Simulation summary

With r²SCAN, we obtain for tetragonal Cd3Hg2SeTe4 (I-4m2, tetragonal) a unit cell volume of 680.6 Å³, a number of formula units Z of 2 and a volume per atom of 34.03 Å³. Calculations on ZnThN2 (R-3m) with r²SCAN yield a unit cell volume (hexagonal axes, Z = 3) of 218.9 Å³. With rigid-ion Morse (force field), we obtain for rhombohedral MgO3Sn (R3c, rhombohedral) a unit cell volume (hexagonal axes, Z = 6) of 336.7 Å³. With MACE-MPA-0 (machine-learned potential), we obtain for orthorhombic BaNi2Si (Pmmn, orthorhombic) a unit cell volume of 163.2 Å³ and a number of formula units Z of 2. With MACE-MPA-0 (machine-learned potential), we obtain for monoclinic InO7ScSi2 (C2, monoclinic) a unit cell volume (22 atoms) of 268.1 Å³. Calculations on tetragonal AuCaSiZn2 (I4mm, tetragonal) with GGA-PBEsol yield a unit cell volume of 182.9 Å³ and a number of atoms in the cell of 10. Calculations on Tl2TiO5 (Pnma) with HSE yield a unit cell volume of 406.1 Å³ and a number of atoms in the cell of 32. Calculations on trigonal HgSe2Te2Zn3 (P3m1, trigonal) with BLYP yield a unit cell volume (8 atoms) of 242.4 Å³ and a volume per atom of 30.30 Å³. Calculations on Ta2Co3NiSi4 (C222) with r²SCAN yield a unit cell volume of 250.3 Å³ and a number of atoms in the cell of 20. Calculations on B5P2Bi2Sb (R3m) with GGA-PBEsol yield a unit cell volume (hexagonal axes) of 483.4 Å³ and a number of atoms in the cell of 30. With HSE, we obtain for tetragonal GeHgRb2Se4 (I-42m, tetragonal) a unit cell volume of 492.3 Å³, a number of formula units Z of 2 and a volume per atom of 30.77 Å³. With r²SCAN, we obtain for orthorhombic MgPbSe4Sn2 (Cmmm, orthorhombic) a unit cell volume (16 atoms) of 417.8 Å³ and a volume per atom of 26.12 Å³.